Simulation summary

SnGe7Si4 (space group P1, #1), -0.8% biaxial strain parallel to (001) by MACE-MPA-0 (machine-learned potential) -> lowest ω_opt(Γ) (< 0 if imaginary) 71.62 cm-1
V2AuAl (space group I4/mmm, #139) by DFT-r2SCAN -> CIE L* 77, CIELAB b* -6, CIELAB chroma C* 6
Ba3Ag11 (space group Immm, #71) by DFT-r2SCAN -> volume 24.3 Å3/atom
silica (space group Cc, #9), electron transport by HSE06 + SOC -> S (900 K, doping 1e+18 cm⁻³) -560 uV/K, S (900 K, doping 1e+19 cm⁻³) -363 uV/K, S (900 K, doping 1e+20 cm⁻³) -177 uV/K
MnPdSb6 (space group C2/m, #12) by r2SCAN+rVV10 -> V_zz at the Mn nucleus 1.15 ×10²¹ V/m², Mn quadrupolar asymmetry parameter η_Q 0.05, unsigned quadrupole coupling constant (QCC) of Mn 9.18 MHz, highest nuclear quadrupole resonance frequency of manganese 2.75 MHz, V_zz at the Pd nucleus -1.02 ×10²¹ V/m², Pd quadrupolar asymmetry parameter η_Q 0.18
CeAuGe (space group P63mc, #186) by DFT-r2SCAN -> Fermi-level density of states 0.084 per eV per atom
Y2Mn3RuSi4 (space group P-4m2, #115) by DFT-PBEsol -> DOS within ~0.2 eV of E_F 0.400 states/eV per atom, spin polarization P close to the Fermi level -0.32 %, Voigt–Reuss–Hill shear modulus 81.19 GPa, VRH Young's modulus 206.3 GPa, second-order elastic constant C11 222.9 GPa, second-order elastic constant C12 126.5 GPa
K2HfTeO6 (space group Fm-3m, #225) by DFT-r2SCAN -> first-order pressure coefficient of the electronic gap 64.2 meV/GPa, calculated dE_g/d ln V -11.2 eV, calculated volume deformation potential of the minimum direct band gap -11.3 eV, K 175 GPa
C28H34CoN4O12 (space group P-1, #2) by r2SCAN+rVV10 -> calculated minimum direct band gap 1.72 eV
alpha-lithium nitridovanadate, electron transport by HSE06 + SOC -> S (900 K, doping 1e+18 cm⁻³) -708 uV/K, S (900 K, doping 1e+19 cm⁻³) -509 uV/K, S (900 K, doping 1e+20 cm⁻³) -312 uV/K, S (900 K, doping 1e+21 cm⁻³) -130 uV/K
K4Cr2O7 (space group C2, #5) by DFT-HSE06 -> largest absolute integrated magnetization in any Cr atomic sphere 0.75 μB
Bi2CoTiO6 (space group P21/c, #14) by r2SCAN+U -> total magnetic moment per atom 0.00 μB per atom
SrCu6Al6 (space group Immm, #71) by DFT-r2SCAN -> n(Cu 3d) per atom summed over filled states 9.7, occupied Cu 3d band center relative to the Fermi level -3.53 eV, n(Al 3p) per atom summed over filled states 2.5, occupied Al 3p band center relative to the Fermi level -3.54 eV
Sn5W8O22 (space group P63/m, #176) by DFT-r2SCAN -> K_0 73 GPa
Na3Er2BiTe6 (space group C2/m, #12) by r2SCAN+rVV10 -> hole effective mass at 7 degrees from the crystallographic a direction 0.87 m_0, m*_h,b 1.1 m_0, hole eff. mass (7° from ab-plane normal) 2.8 m_0
SrAl4O7 (space group Pmn21) by DFT-HSE06 -> calculated bandgap 5.77 eV [measured: SrAl4O7 (C2/c): optical gap 5.11 eV (powder, doped with 15% Dy3+, combustion synthesis, UV absorption)]
SnPbTe2 (space group P-3m1, #164), 3/3 superlattice by DFT-HSE06 -> DOS within ~0.4 eV of E_F 0.105 states/eV per atom
Ba4OBr6 (space group P63mc), electrons by r2SCAN + SOC -> S (900 K, doping 1e+18 cm⁻³) -746 uV/K, S (900 K, doping 1e+19 cm⁻³) -548 uV/K, S (900 K, doping 1e+20 cm⁻³) -350 uV/K, S (900 K, doping 1e+21 cm⁻³) -157 uV/K
31.7Al2O3·62.1SiO2·6.2Ta2O5 glass by DFT-r2SCAN (remark: a learned potential made the glass) -> formation energy per atom -2.983 eV per atom
B2 RhIn by PBEsol+DMFT -> maximum long-time d-shell magnetic moment in the paramagnetic phase 0.088 μB, max. d-shell μ_inst 1.143 μB, m*/m_band 1.147
Sr2PdPt3Ga4 (space group P-4m2) by DFT-r2SCAN (remark: metallic, and in good metals electrons carry most of the heat) -> bulk-to-shear modulus ratio 5.28, longitudinal elastic wave velocity (v_l) 3.66 km s⁻¹, transverse acoustic velocity 1.42 km s⁻¹, mean sound velocity v_m 1.61 km s⁻¹, Debye temperature θ_D 177 K, κ_min 0.49 W/mK
TlScSe2 (space group R-3m, #166), positive charge carriers (holes) by HSE06 + SOC -> (PF/τ)_max (300 K) 2.6 ×10¹⁰ W/(m K² s), (PF/τ)_max (600 K) 7.0 ×10¹⁰ W/(m K² s), (PF/τ)_max (900 K) 13 ×10¹⁰ W/(m K² s)
lithium carbide (space group Immm, #71), calculated at 300 K by DFT-r2SCAN -> frequency at which the normalised accumulated lattice thermal conductivity for 100 nm crystallites reaches 90% 315 cm-1
β-Ga2O3 (space group C2/m), Fe on Ga's site next to S on O's site by DFT-HSE06 (remark: Fe_Ga–S_O(+4) may not be converged) -> metastable (+3/+4) charge transition level above the VBM 1.64 eV, metastable (+3/+4) charge transition level below the CBM 2.54 eV